{"formula": "BeCu2SnS4", "sg": "C2", "xc": "PBEsol", "remark": "doubtful: it relaxed to a cell whose proportions differ from the given one's by over 8%", "onset of strong absorption (10 per μm) [eV]": 1.376, "reflectance at 589 nm [%]": 22.97, "refractive index at 589 nm": 2.668, "extinction coefficient at 589 nm": 0.633, "refractive index at 193 nm": 2.589, "extinction coefficient at 193 nm": 1.692}
{"formula": "Ca1 La2 O6 Ti1", "sg": "R-3", "case": "in the CaLa2ZrO6 lattice", "xc": "HSE06", "onset of strong absorption (10 per μm) [eV]": 5.083, "reflectance at 589 nm [%]": 11.83, "refractive index at 589 nm": 2.049, "extinction coefficient at 589 nm": 0.000, "refractive index at 193 nm": 2.208, "extinction coefficient at 193 nm": 0.511}